## CrNi in P4/mmm
r²SCAN, at 300 K with vibrations results
r2SCAN volume at 300 K including vibrational effects: 11.80 Å³ per atom

## ordered InSb0.5P0.5 in I-42d
r²SCAN, at 300 K with vibrations results
r2SCAN volume at 300 K including vibrational effects: 30.28 Å³ per atom

## YRuO4 in P21/c
r²SCAN, at 300 K with vibrations results
r2SCAN volume at 300 K including vibrational effects: 12.07 Å³ per atom